formula, space group, system, theory, remark, result
Ta2ZrSiC4, P3m1, "substitutional Y on the Zr site, 1 out of 4", DFT (PBEsol), -, density of electronic states g(E) within roughly 0.4 eV on either side of the Fermi level 0.423 states/eV per atom
Ti3VC2, R-3m, -, hybrid DFT (HSE06), -, density of electronic states g(E) within roughly 0.4 eV on either side of the Fermi level 0.478 states/eV per atom
Sn3CuAu, P-1, "neutral Cu-on-Au antisite, 30-atom simulation cell", DFT (PBEsol), -, density of electronic states g(E) within roughly 0.4 eV on either side of the Fermi level 0.430 states/eV per atom
LaEu3Fe4C4, I4mm, -, hybrid DFT (HSE06), doubtful: the cell isn't fully relaxed, density of electronic states g(E) within roughly 0.4 eV on either side of the Fermi level 0.374 states/eV per atom; spin polarization around the Fermi energy -21.46 %; largest local spin magnetic moment μ_spin 6.958 μ_B